DFT results

| Formula | Symmetry | System | Method | Result |
|---|---|---|---|---|
| MnCoSi1−xGex (x = 0.5) | Pnma | disordered solid solution | DFT-r2SCAN | mean sizes of spin moments in atomic spheres (Mn) 3.44 μB; mean sizes of spin moments in atomic spheres (Co) 0.80 μB; mean sizes of spin moments in atomic spheres (Ge) 0.09 μB; mean sizes of spin moments in atomic spheres (Si) 0.10 μB |
| V3SeTe3 | C2/m | random alloy | DFT-r2SCAN | mean sizes of spin moments in atomic spheres (V) 2.06 μB |
| SrMo0.25Ru0.75O3 | Pm-3m | random alloy | r2SCAN+U | mean sizes of spin moments in atomic spheres (Ru) 0.96 μB; mean sizes of spin moments in atomic spheres (Mo) 0.47 μB; mean sizes of spin moments in atomic spheres (O) 0.11 μB |
| Cu2Cd0.5Mn0.5SiS4 | Pmn21 | disordered solid solution | DFT-r2SCAN | mean sizes of spin moments in atomic spheres (Mn) 4.19 μB |
| ZrVxMn1−xP (x = 0.75) | Pnma | disordered solid solution | DFT-r2SCAN | mean sizes of spin moments in atomic spheres (Zr) 0.06 μB; mean sizes of spin moments in atomic spheres (V) 0.58 μB; mean sizes of spin moments in atomic spheres (Mn) 2.97 μB |